First-principles data

We ran GFN1-xTB (tight binding) on tetragonal indium(III) nitride (space group No. 136) (biaxially strained by -1.5% in the (001) plane) and found that its strain energy is 2.504 meV atom⁻¹ and its ⟨σ∥⟩ (tension positive) is -1.496 GPa.

We ran DD-RSH-CAM on ZnCd4SSe4 (space group Imm2) and found that its theoretical minimum direct energy gap is 2.057 eV.

When orthorhombic GaYLaSi (space group No. 38) is calculated with r²SCAN, the heat of formation is -0.79 eV/atom.

We ran r²SCAN on tetragonal InRh3 (space group No. 139) and found that its shear modulus μ is 86.7 GPa, its modulus of elasticity in tension is 229 GPa, its Poisson's ratio is 0.32, its mass per unit volume is 11.7 g/cc, its K is 215 GPa and its universal elastic anisotropy index is 0.43.

We ran r²SCAN on Ge on La's site next to Hf on La's site in hexagonal La2O3 (space group P-3m1) and found that its metastable charge-state transition level (2+/1+) referenced to the VBM is 3.17 eV.

We ran r²SCAN on HfCrFe (space group Imma) and found that its Hf atomic magnetic moment μ(Hf) is -0.26 μ_B and its Fe atomic magnetic moment μ(Fe) is 2.26 μ_B.

When triclinic Nb2Sr6O11 (space group No. 1) is calculated with HSE06, of the electrons alone, at long wavelengths, the n_max − n_min is 0.020 and the refr. index is 1.888.

We ran BEEF-vdW, on RPBE's structures on monoclinic Ti4Ge3Si(014) (space group No. 11) and found that its E_ads(O) from BEEF-vdW is -1.52 eV.

We ran r²SCAN+U on rhombohedral NpInNa2Cl6 (space group No. 146) and found that its unsigned on-site spin magnetic moment (Np, w/ SOC) is 3.58 μ_B and its total spin magnetic moment with spin-orbit coupling is 3.88 μB per formula unit.

When orthorhombic SnGePb5Si (space group No. 16) is calculated with r²SCAN, the average bond length from Pb to its 4 closest atoms is 2.869 angstrom.

We ran r²SCAN+rVV10 on tetragonal BeCu2GeSe4(101) (space group No. 82) and found that its surface energy per unit area is 0.63 J m⁻².

We ran r²SCAN on hexagonal manganese(II) selenide (space group No. 186) and found that its formation energy relative to the convex hull is 0.0 meV atom⁻¹, its atomization energy per atom is 3.82 eV/atom and its mass per unit volume is 4.44 g/cc. In the lab, MnSe (α, Fm-3m) shows a cohesive energy of 697.9 kJ/mol (0 K, mass spectrometry). In the lab, MnSe (α, NaCl type, Fm-3m) shows a density of 5.456 g/cm³ (X-ray lattice constant).

We ran r²SCAN+U on triclinic IrTi8Ga7F48 (space group No. 2) and found that its shear modulus μ is 33 GPa and its modulus of elasticity in tension is 73 GPa.

When rhombohedral Lu6TeO12 (space group No. 148) is calculated with HSE06, the theoretical VBM–CBM gap is 4.68 eV.

When rhombohedral ZnCo2Ca (space group No. 160) is calculated with r²SCAN, the real part ε1 of the complex permittivity for 633 nm light is 2.4 and the imaginary dielectric function ε2(633 nm) is 15.

When triclinic C8H23AgN2O5 (space group No. 2) is calculated with HSE06, the theoretical VBM–CBM gap is 5.12 eV.

When tetragonal PtPd2Mg2Sc5 (space group No. 127) is calculated with r²SCAN, the bandgap calculated with spin–orbit coupling (SOC) is 0.00 eV.

We ran PBEsol on rhombohedral ZnBa2Si (space group No. 160) and found that its bulk resistivity at room temperature is 72.4 uOhm cm.

We ran r²SCAN+rVV10 on monoclinic Cs6HF5 (space group No. 12) and found that its atomic volume is 26.9 Å3/atom.

When orthorhombic Cu2Ni2MnGd (space group No. 65) is calculated with r²SCAN, the theoretical VBM–CBM gap is 0.00 eV.

We ran r²SCAN on tetragonal AgPd8 (space group No. 139) and found that its ε″ (interband, 0.5 eV) is 82, its ε″ (interband, 0.75 eV) is 51, its ε″ (interband, 1 eV) is 41, its ε″ (interband, 1.25 eV) is 31, its ε″ (interband, 1.5 eV) is 25 and its ε″ (interband, 2 eV) is 18.

When cubic HfSrF6 (space group No. 225) is calculated with HSE06+BSE, the electron–hole binding energy of the lowest direct excitonic state is 3.414 eV, the energy of the first bright exciton is 6.580 eV and the index of refraction n at a wavelength of 589 nm accounting for electron-hole attraction is 1.442.

We ran r²SCAN on monoclinic GaZn5Ti4 (space group No. 12) and found that its shear modulus μ is 56.9 GPa, its modulus of elasticity in tension is 146 GPa, its Poisson's ratio is 0.28, its mass per unit volume is 6.43 g/cc, its K is 112 GPa and its universal elastic anisotropy index is 1.6.

We ran r²SCAN on the 193Ir Mössbauer effect in monoclinic Ir3NiLa6 (space group No. 11) and found that its site-averaged isomer shift δIS (rel. to Ir metal) is 3.53 mm/s.

We ran r²SCAN+rVV10 on orthorhombic NpSr2Se4 (space group No. 55) and found that its n(Np 6d) per atom summed over filled states is 2.3, its n(Np 5f) per atom summed over filled states is 4.0, its mean energy of the filled neptunium 5f states measured from the valence band edge is -0.61 eV, its n(Se 4p) per atom summed over filled states is 4.9 and its mean energy of the filled selenium 4p states measured from the valence band edge is -1.65 eV.

We ran r²SCAN on the (102) surface of RbMg4Sn3 (space group P4/mmm) and found that its surface energy per unit area is 0.53 J m⁻².

We ran HSE06 on rhombohedral Al4InP5 (space group No. 160) and found that its lowest optical phonon frequency at Γ (imaginary shown as negative) is 55.83 cm^-1.

When tetragonal TaTl2SCl5 (space group No. 107) is calculated with r²SCAN+rVV10, the atomic volume is 26.2 Å3/atom.

We ran r²SCAN on Fe5Si2B (space group I4/mcm) and found that its net magnetic moment μ is 0.00 Bohr magnetons per atom.

When rhombohedral Ru2SrO8 (space group No. 148) is calculated with HSE06, the smallest principal electron effective mass is 6.0 m0, the electron effective mass along the heaviest direction is 16 m0, the me* (DOS) is 7.5 m0, the CB effective density of states at 300 K is 5.2e+20 cm^-3, the mh* is 14 m0 and the hole effective mass along the lightest direction is 11 m0.

When monoclinic In4RaSe7 (space group No. 7) is calculated with HSE06, the theoretical VBM–CBM gap is 2.07 eV.

When interstitial H in α-calcium silicon nitride (defect formation energy minimized over growth conditions) is calculated with r²SCAN with HSE06 band edges, the ΔHf (EF = E_VBM + Eg/2) is 1.58 eV.